Pu2Br5 (space group P21/m); r2SCAN+rVV10; sizes of spin moments (with spin-orbit coupling, Pu): 5.01 μB; net spin moment (with spin-orbit coupling): 10.72 μB per formula unit
RbF (100) (Fm-3m)/NaCl (100) (Fm-3m), fit 2; r2SCAN+rVV10; work of separation: 0.203 J/m²; shortest distance across: 2.24 Å; interface dipole: -0.966 eV